First-principles data

formula  space group  system  method  remark  result
tetragonal Ca2MgAu3Al4  P-4m2, No. 115  -  DFT (r2SCAN)  -  energy width ΔE of the hyperbolic window 0.00 eV; average interband ε₂ between 800 and 2500 nm 27
tetragonal Hf4ZrC5  I4/m, No. 87  dilute limit of Bi doping  DFT-PBEsol  -  E_sol(Bi) 6.11 eV; enthalpy of solution of Bi at saturation 6.13 eV; Bi solute misfit volume ΔV 23.4 Å^3
CuFe6Ga2Ge2Te6  P-3m1  -  DFT (r2SCAN)  -  bulk modulus K 35 GPa
MoCo2Pt  I4/mmm  at 5 GPa  DFT (LDA)  -  density of electronic states g(E) within roughly 0.4 eV on either side of the Fermi level 1.257 states/eV per atom; maximum spin magnetic moment on a single atom 0.402 μB
orthorhombic MgGaMoO4  Imma, No. 74  T = 300 K  r2SCAN+U  -  a-axis phonon thermal conductivity κph 32 W m-1 K-1; LTC along the b-axis 32 W m-1 K-1; κL,c 29 W m-1 K-1
trigonal Mn2GeTaSe6  P3m1, No. 156  -  r2SCAN+rVV10  the magnetic order is undecided  magnetization M 0.0 μB/atom
tetragonal ThRu4B4  I41/acd, No. 142  -  DFT (r2SCAN)  -  dNN(B–B) 1.81 Å; minimum Ru–B interatomic distance 2.14 Å; minimum Th–Ru interatomic distance 2.96 Å
monoclinic double perovskite La2MgHfO6  -  T = 300 K  DFT (r2SCAN)  -  κL ∥ a (within one 100 nm grain) 2.6 W m-1 K-1; κL along b in a single 100 nm grain 2.4 W m-1 K-1; lattice thermal conductivity along the c axis within a single 100 nm grain 2.7 W m-1 K-1